Computed values

AgCr2PaO8 in I-4m2 | DFT (r2SCAN) | C11: 216 GPa | C12: 101 GPa | C13: 102 GPa | C33: 243 GPa | C44: 25.6 GPa | C66: 17.3 GPa
CsEuS2 in R-3m | r2SCAN+rVV10 | imaginary part of the interband dielectric function at 0.5 eV: 2.5 | imaginary part of the interband dielectric function at 0.75 eV: 2.6 | imaginary part of the interband dielectric function at 1 eV: 2.4 | imaginary part of the interband dielectric function at 1.25 eV: 1.9 | imaginary part of the interband dielectric function at 1.5 eV: 1.7 | imaginary part of the interband dielectric function at 2 eV: 1.6
monoclinic NbYO4 in P2/c, no. 13, electron carriers | HSE06 + SOC | thermopower at 600 K for a doping level of 1e+18 cm⁻³: -735 μV/K | thermopower at 600 K for a doping level of 1e+19 cm⁻³: -537 μV/K | thermopower at 600 K for a doping level of 1e+20 cm⁻³: -340 μV/K | thermopower at 600 K for a doping level of 1e+21 cm⁻³: -155 μV/K
hexagonal Cm(BF4)3 in P6_3/m, no. 176 | DFT (r2SCAN) | hole eff. mass (c direction): 41 m_e
monoclinic C2H12Cl6N6Sn in C2/c, no. 15 | r2SCAN+rVV10 | hull distance: 23 meV per atom | atomisation energy per atom: 3.74 eV/atom | mass per unit volume: 2.08 g/cm^3 | SOC-corrected formation energy: -0.645 eV/atom
triclinic PdNb2Ta7 in P-1, no. 2 | DFT (r2SCAN) | niobium electric field gradient (Vzz): -0.96 ×10²¹ V/m² | EFG asymmetry (Nb): 0.54 | Nb NQCC (absolute value): 7.45 MHz | highest Nb NQR frequency: 1.21 MHz | palladium electric field gradient (Vzz): 1.97 ×10²¹ V/m² | EFG asymmetry (Pd): 0.93
film of tetragonal TaO2 (100) on cubic Ge (100), lattice match 2 | r2SCAN+rVV10 | minimum interfacial distance: 1.91 Å | interface dipole potential: 0.432 eV
Cs2InAcBr6 in P21/c | r2SCAN+rVV10 | In NQCC (absolute value): 33.3 MHz | highest In NQR frequency: 5.54 MHz | actinium electric field gradient (Vzz): 5.77 ×10²¹ V/m² | EFG asymmetry (Ac): 0.48
NpS in Fm-3m | DFT-LDA (remark: without LO-TO splitting) | top zone-centre optical mode: 322 cm^-1
monoclinic FeLi4Si2O7 in Cc, no. 9 | r2SCAN+U | conduction-band density-of-states effective mass: 8.2 m_e | NC (300 K): 5.9e+20 cm⁻³ | gap to the next-higher conduction band in the same spin channel: 0.00 eV | spin splitting between the conduction band edges: 0.09 eV | valence band DOS mass: 21 m_e | effective density of states at the valence band edge at 300 K: 2.4e+21 cm⁻³
AgC12N2H8Cl in C2 | r2SCAN+rVV10 | ΔEf: -0.03 eV/atom
monoclinic SiSeS in C2/m, no. 12, N dopant on a Se site (N_Se), in the growth environment that most promotes this defect | r2SCAN+rVV10 with HSE06 band edges (remark: further charges may be stable) | formation energy E_f of the defect with charge 0 for a Fermi level at the top of the valence band: 2.43 eV | formation energy E_f of the defect with charge -1 for a Fermi level at the top of the valence band: 3.85 eV
rhombohedral Sn2CuPd4Sr in R-3m, no. 166 | DFT (r2SCAN) | Sr 4d PDOS at EF (states/eV/Sr atom): 0.56 | Pd 4d PDOS at EF (states/eV/Pd atom): 0.25 | Cu 3d PDOS at EF (states/eV/Cu atom): 0.14 | Sn 5s PDOS at EF (states/eV/Sn atom): 0.069 | Sn 5p PDOS at EF (states/eV/Sn atom): 0.56
rhombohedral ZnPdLu2O6 in R-3, no. 148 | DFT (PBEsol) | C33: 123.1 GPa | C44: 37.72 GPa | Γ-point frequency of the computational cell's topmost phonon branch: 618.7 cm^-1 | Poisson's ratio (Voigt–Reuss–Hill average): 0.335 | longitudinal sound velocity vl (polycrystalline): 4.599 km s⁻¹ | S-wave velocity of the polycrystalline material: 2.292 km s⁻¹
rhombohedral Cs2ZrI6O18 in R-3, no. 148 | DFT (r2SCAN) | occupation n_5p per Cs atom: 6.0 | occupied Cs 5p band center relative to the valence band maximum: -5.53 eV | occupation n_4d per Zr atom: 1.8 | occupied Zr 4d band center relative to the valence band maximum: -3.66 eV | occupation n_5p per I atom: 2.2 | occupied I 5p band center relative to the valence band maximum: -4.90 eV
monoclinic MnCr2V8 in C2/m, no. 12 | DFT (r2SCAN) | ρλ figure of merit along the worst transport axis: 10.4 ×10⁻¹⁶ Ω m² | degree of transport spin polarisation: 35 %